Within DFT-r2SCAN, AcCu2GeSi in I4mm is found to have a reflection dip wavelength λ_dip of 390 nm and a dip reflectance of 45 %.
Sc4MgPd3 in P4/mmm was studied in DFT-r2SCAN, where its reflection dip wavelength λ_dip equals 420 nm and its dip reflectance equals 31 %.
Zr2Rh3Al in P6_3/mmc was studied in DFT-r2SCAN, where its reflection dip wavelength λ_dip equals 490 nm and its dip reflectance equals 56 %.
Within DFT-r2SCAN, YTi2Pd8 in C2/m is found to have a reflection dip wavelength λ_dip of 450 nm and a dip reflectance of 52 %.
CaScNi4 in F-43m was studied in DFT-r2SCAN, where its reflection dip wavelength λ_dip equals 430 nm and its dip reflectance equals 49 %.
CaZr2Ir2 in I4/mmm was studied in DFT-r2SCAN, where its reflection dip wavelength λ_dip equals 390 nm and its dip reflectance equals 37 %.
Within DFT-r2SCAN, ScAsTe in P4/nmm is found to have a reflection dip wavelength λ_dip of 690 nm and a dip reflectance of 38 %.
Within DFT-r2SCAN, PbAm2O2 in I4/mmm is found to have a reflection dip wavelength λ_dip of 400 nm and a dip reflectance of 14 %.
Within DFT-r2SCAN, B11 TiAu is found to have a reflection dip wavelength λ_dip of 450 nm and a dip reflectance of 48 %.
MgCu2Al in P6_3/mmc was studied in DFT-r2SCAN, where its reflection dip wavelength λ_dip equals 420 nm and its dip reflectance equals 48 %.
Y2Ni4AgGe3 in P-4m2 was studied in DFT-r2SCAN, where its reflection dip wavelength λ_dip equals 410 nm and its dip reflectance equals 36 %.
BaMgIn in Pnma was studied in DFT-r2SCAN, where its reflection dip wavelength λ_dip equals 560 nm and its dip reflectance equals 48 %.
Within DFT-r2SCAN, CoNi7 in Fm-3m is found to have a reflection dip wavelength λ_dip of 460 nm and a dip reflectance of 64 %.
Within DFT-r2SCAN, CaAg2SbS4 in I-4m2 is found to have a reflection dip wavelength λ_dip of 570 nm and a dip reflectance of 26 %.
KThPt2Sb2 in P-3m1 was studied in r2SCAN+rVV10, where its reflection dip wavelength λ_dip equals 480 nm and its dip reflectance equals 23 %.
Within DFT-r2SCAN, Y3Au2In9 in Immm is found to have a reflection dip wavelength λ_dip of 520 nm and a dip reflectance of 60 %.
VGe2 in I4/mcm was studied in DFT-r2SCAN, where its reflection dip wavelength λ_dip equals 460 nm and its dip reflectance equals 52 %.
La3Al2Sn4 in C2/m was studied in DFT-r2SCAN, where its reflection dip wavelength λ_dip equals 520 nm and its dip reflectance equals 45 %.
Within DFT-r2SCAN, HfZr3Ag2 in P4mm is found to have a reflection dip wavelength λ_dip of 560 nm and a dip reflectance of 54 %.
Within DFT-r2SCAN, Gd3In in Pm-3m is found to have a reflection dip wavelength λ_dip of 390 nm and a dip reflectance of 39 %.
Within r2SCAN+rVV10, ZrTeS in P3m1 is found to have a reflection dip wavelength λ_dip of 430 nm and a dip reflectance of 25 %.
TbCoSi in P4/nmm was studied in DFT-r2SCAN, where its reflection dip wavelength λ_dip equals 420 nm and its dip reflectance equals 35 %.
Within DFT-r2SCAN, Sr6Zn5In in Cmmm is found to have a reflection dip wavelength λ_dip of 740 nm and a dip reflectance of 58 %.
Within DFT-r2SCAN, Zr2TiRh5 in Pbam is found to have a reflection dip wavelength λ_dip of 480 nm and a dip reflectance of 50 %.